Computed values

[HSE06+SOC] InP5 [Pmc21], holes: peak τ-scaled power factor σS²/τ at 300 K under the constraint abs(S) ≥ 100 μV K⁻¹ = 7.6 ×10¹⁰ W/(m K² s)
[HSE06+SOC] Ca2GaGeN [P21/m], holes: peak relaxation-time-normalized power factor at 300 K = 6.2 ×10¹⁰ W/(m K² s), peak relaxation-time-normalized power factor at 600 K = 20 ×10¹⁰ W/(m K² s), peak relaxation-time-normalized power factor at 900 K = 38 ×10¹⁰ W/(m K² s)
[HSE06+SOC] barite-type BaCrO₄, hole-type charge carriers: peak relaxation-time-normalized power factor at 300 K = 12 ×10¹⁰ W/(m K² s), peak relaxation-time-normalized power factor at 600 K = 17 ×10¹⁰ W/(m K² s), peak relaxation-time-normalized power factor at 900 K = 18 ×10¹⁰ W/(m K² s)
[HSE06+SOC] Ga1 In1 S1 Se3 Zn1 [P1], hole-type charge carriers: peak τ-scaled power factor σS²/τ at 300 K under the constraint abs(S) ≥ 100 μV K⁻¹ = 10 ×10¹⁰ W/(m K² s)